Ca5P8 (C2/m) by diffusion Monte Carlo on cohesion (with LDA's fixed nodes) → cohesive energy by diffusion Monte Carlo 3.75 eV per atom
Cr$_5$FeNb$_6$ (Immm, orthorhombic) by r²SCAN → nearest neighbours (Nb–Cr) 2.67 Å, nearest neighbours (Nb–Fe) 2.67 Å
In$_2$Pt$_4$Y$_3$ (C2/m, monoclinic) by r²SCAN → mean Bader basin volume (Y) 15.5 Å³, mean Bader basin volume (Pt) 27.1 Å³, mean Bader basin volume (In) 20.2 Å³
RuSe2 (C2/m) by r2SCAN+rVV10 → electron mass within layers 1.7 m_e, electron density of states mass 3.3 m_e, effective density of conduction states at 300 K 1.5e+20 per cm³, distance to the next conduction band 0.34 eV, hole mass 0.68 m_e, hole mass within layers 0.83 m_e
GePd$_5$ (C2/m, monoclinic) by r²SCAN → field gradient Vzz (Ge) -6.35 ×10²¹ V/m², field gradient's asymmetry (Ge) 0.88, quadrupole coupling size (Ge) 30.1 MHz, highest NQR line (Ge) 4.69 MHz
Ca$_3$IrO$_6$Sr (C2, monoclinic) by r²SCAN → mean field temperature 45 K, Curie Weiss temperature -23 K, magnon bandwidth 32 meV, fastest magnon speed 15 km/s, slowest magnon speed 1.1 km/s
Ba$_3$IrO$_6$Sr (R$\bar{3}$c, rhombohedral), (10$\bar{1}$1) surface plane, O termination above BaSr, from the bulk band edges by HSE06 → surface electron affinity 1.27 eV
F$_8$Pd$_2$Ru (C2/m, monoclinic) by r²SCAN → volume 13.2 Å³/atom
ZnInGaO$_4$ (IGZO) (R3m, rhombohedral), Ge-for-In substitution (Ge$_\text{In}$) by r2SCAN with HSE06 band edges → transition level below conduction band (+1/0) 0.03 eV
Cl$_4$Cu$_2$Zn (I$\bar{4}$2m, tetragonal) by r²SCAN → volume 21.5 Å³/atom
CuAl$_2$ in contact with GaN(0001) by r²SCAN → interface energy -0.75 J/m²
La$_3$Pt$_4$Y (P$\bar{1}$, triclinic) by r²SCAN → elastic constant (C45) -5.3 GPa, elastic constant (C46) -1.1 GPa, elastic constant (C56) -1.0 GPa
alpha-cobalt sulphate by r2SCAN+U → magnetic moment 0.00 μB/atom
CaCoF$_6$ (R$\bar{3}$, rhombohedral) by r2SCAN+U → other spins edge below the valence band top 0.39 eV, other spins edge above the conduction band bottom 0.57 eV
La2Au4InGa3 (P-4m2) by r²SCAN → absorption of a small sphere in water (400 to 700 nm) 22 μm²/μm³, absorption of a small sphere in water (700 to 1350 nm) 6.0 μm²/μm³
Bi$_4$In$_2$S$_9$ (P$\bar{3}$c1, trigonal) by r2SCAN+rVV10 → volume 25.5 Å³/atom
CaHfLa$_2$O$_6$ (P2$_1$/c, monoclinic) by r²SCAN → electronic permittivity 4.24, ionic permittivity 25.5, refractive index 2.06, birefringence 0.058, reflectance below the gap 0.120, electronic polarisability 18.0 Å³ per formula unit
Ca$_3$Li$_2$NpO$_6$ (C2/m, monoclinic) by r²SCAN → hole mass (at 3° from a) 43 m_e
CaCrO4 (I41/amd) by HSE06 → theoretical band gap 3.70 eV
Au$_2$GeS$_2$Se$_2$Sr (C2, monoclinic) by r2SCAN+rVV10 → energy above hull 55 meV/atom, cohesive energy 3.90 eV/atom, density 6.40 g/cm³, formation energy with spin-orbit coupling -0.736 eV/atom
B$_2$Os$_2$Sm (Fddd, orthorhombic) by r²SCAN (remark: 4f levels left out) → theoretical band gap with spin-orbit coupling 0.00 eV
Co$_5$Fe$_2$ (C2/m, monoclinic) by r²SCAN → states at the Fermi level 0.70 per eV per atom
MgSb$_2$ (Immm, orthorhombic) by r2SCAN+rVV10 → width of hyperbolic range 0.00 eV, mean interband ε2 from 800 to 2500 nm 39
LaMgSi (Pnma, orthorhombic) by r²SCAN → states at the Fermi level per eV per atom of its element (La 5d) 1.03, states at the Fermi level per eV per atom of its element (La 4f) 0.055, states at the Fermi level per eV per atom of its element (Si 3p) 0.13